Computed values

ScNbO4(010) [P2/c]/InSb(110) [F-43m] junction | r2SCAN+rVV10 with HSE06 band edges | valence band offset (ScNbO4 relative to InSb): -3.10 eV | conduction band offset (ScNbO4 relative to InSb): 1.95 eV
MnSe(100) [Fm-3m]/CdZnTe2(100) [P-4m2] [zincblende (110)] junction | r2SCAN+rVV10 with HSE06 band edges | valence band offset (MnSe relative to CdZnTe2): 0.24 eV | conduction band offset (MnSe relative to CdZnTe2): 0.91 eV
CaAgP(10-10) [P-62m]/MgCl2(0001) [P-3m1] junction | r2SCAN+rVV10 with HSE06 band edges | valence band offset (CaAgP relative to MgCl2): 6.32 eV | conduction band offset (CaAgP relative to MgCl2): -0.541 eV
CaMg2Sb2(0001) [P-3m1]/Th2N2Te(103) [I4/mmm] junction | r2SCAN+rVV10 with HSE06 band edges | valence band offset (CaMg2Sb2 relative to Th2N2Te): 0.88 eV | conduction band offset (CaMg2Sb2 relative to Th2N2Te): 0.00 eV
CaZn2P2(0001) [P-3m1]/In6S7(101) [P2_1/m] junction | r2SCAN+rVV10 with HSE06 band edges | valence band offset (CaZn2P2 relative to In6S7): 0.37 eV | conduction band offset (CaZn2P2 relative to In6S7): 1.16 eV
P63/mmc BN(0001) on Pm-3m Mg3NF3(100) | r2SCAN+rVV10 with HSE06 band edges | valence band offset (BN relative to Mg3NF3): 0.16 eV | conduction band offset (BN relative to Mg3NF3): 0.19 eV
F-43m CdS(110) on P63/mmc K3Sb(0001) | r2SCAN+rVV10 with HSE06 band edges | valence band offset (CdS relative to K3Sb): -2.08 eV | conduction band offset (CdS relative to K3Sb): -0.84 eV
P212121 BaGeO3(001) on P63/mmc WSe2(0001) | r2SCAN+rVV10 with HSE06 band edges | valence band offset (BaGeO3 relative to WSe2): -1.77 eV | conduction band offset (BaGeO3 relative to WSe2): 2.32 eV